DFT results

Crystal; Symmetry; Theory; Remark; Enthalpy of formation [eV atom⁻¹]
Au5In2; C2/m; r2SCAN meta-GGA; -; -0.13
CoPt3; Pmmm; OFR2; doubtful: it includes the strain energy of another functional's geometry; -0.04
Rb₃CePu₃S₈; R-3m, No. 166; r2SCAN+rVV10; -; -1.97
K₂BaSrCl₆; P2₁/c, No. 14; r2SCAN+rVV10; -; -2.64
Rh₃Zn; C2/m, No. 12; r2SCAN meta-GGA; -; -0.18
Pb₃Zn₅S₆Te₂; P3m1, No. 156; PET-OMAD-S (machine-learned potential); -; -0.47
HfSn₂; I4/mcm, No. 140; DFT-LDA; doubtful: it includes the strain energy of another functional's geometry; -0.20
HfPt2NiGe2; P-4m2; HSE06 hybrid DFT; doubtful: it includes the strain energy of another functional's geometry; -0.50